DFT results

## TiFe₂O₅ (space group Cmcm, no. 63)
hybrid DFT (HSE06) results
calculated electronic band gap: 3.56 eV
measured: band gap 2.2 eV

## AlNi₂Ca (space group Pmmn, no. 59)
DFT (r2SCAN) results
ΔE_f: -0.35 eV per atom

## In₇PAsSb₅ (space group P1, no. 1), neutral As-on-Sb antisite (site 3 of 5), 28-atom cell, from the pure elements
mBEEF results
remark: doubtful: it includes the strain energy of another functional's geometry
formation energy: -0.20 eV

## Ga₄ZnSb₄Te (space group P1, no. 1)
r2SCAN+rVV10 results
calculated electronic band gap: 0.67 eV

## Eu₂H₃Br (space group P3̄m1, no. 164)
DFT (r2SCAN) results
ΔE_hull: 0.0 meV/atom
cohesive energy: 3.24 eV per atom
mass per unit volume: 6.36 g/cm³

## cinnabar-type HgSe(101̄0) surface, Se-terminated, with Hg beneath, from the bulk band edges
r2SCAN+rVV10 results
E_vac − E_CBM: 4.61 eV

## AuCd-type PtMo, +1% uniaxial strain along [001]
MEAM (force field) results
min. optical phonon freq. at Γ (imag. as negative): 75.17 1/cm

## ZnCo₃Y₄ (space group Pmm2, no. 25), -1% biaxial strain in the (010) plane
MACE-MPA-0 (machine-learned potential) results
strain energy per atom: 0.728 meV/atom
half-trace of the in-plane stress tensor (compression negative): -0.545 GPa

## PbB₄O₇ (space group Pmn2₁, no. 31), at 300 K
DFT (r2SCAN) results
κ_ph ∥ a: 6.9 W/mK
κ_ph ∥ b: 10 W/mK
lattice thermal conductivity along the c axis: 10 W/mK

## GaPSe₂S₂ (space group P1, no. 1)
r2SCAN+rVV10 and r2SCAN results
remark: signs depend on the cell's orientation
piezoelectric charge coefficient d21: 1.6 pC/N
piezoelectric charge coefficient d22: 1.1 pC/N
piezoelectric charge coefficient d23: -1.0 pC/N
piezoelectric charge coefficient d24: -0.3 pC/N
piezoelectric charge coefficient d25: -1.3 pC/N
piezoelectric charge coefficient d26: -1.4 pC/N

## Ga₃LaGe (space group Cmcm, no. 63)
DFT (r2SCAN) results
ρ × λ (worst axis): 19.7 ×10⁻¹⁶ Ω m²

## Rb2Cd3ZnF12 (space group R-3m)
DFT (r2SCAN) results
total magnetic moment per atom: 0.11 μB/atom

## Ga₃CoSc (space group Pm3̄m, no. 221)
DFT (r2SCAN) results
saturation magnetisation μ_0M_s: 0.047 T
electron spin polarisation at ε_F: -7 %

## InAgSe (space group Cmcm, no. 63), on the lattice of KInSe
PET-MAD-S 1.6 (machine-learned potential) results
min. optical phonon freq. at Γ (imag. as negative): -74.71 1/cm

## C8H7O9Tb (space group P-1)
r2SCAN+rVV10 results
44 component of the elastic stiffness tensor in Voigt notation: 21.2 GPa
55 component of the elastic stiffness tensor in Voigt notation: 24.8 GPa
66 component of the elastic stiffness tensor in Voigt notation: 37.6 GPa
14 component of the elastic stiffness tensor in Voigt notation: 3.5 GPa
15 component of the elastic stiffness tensor in Voigt notation: 1.9 GPa
16 component of the elastic stiffness tensor in Voigt notation: -3.0 GPa

## Ga₂AgMgCa (space group I4̄m2, no. 119)
DFT (r2SCAN) results
interband imaginary permittivity ε″ at 3 eV: 6.8
interband imaginary permittivity ε″ at 5 eV: 5.2